With r2SCAN, we obtain for Ag2F7GaMg (013) (Imma, No. 74) (terminated by 2 F over F and Ag3Ga and, on the other side, terminated by 2 F over F and F) a mean E_surf of 0.60 J/m², a filled surface-state level above E_v of 0.66 eV and a mean direction-averaged surface stress (tensile positive) of 0.6 N/m.